Q: What does r2SCAN+U+rVV10 give for molybdenum oxytribromide in P21/c, No. 14?
A: The volume is 25.4 A^3/atom.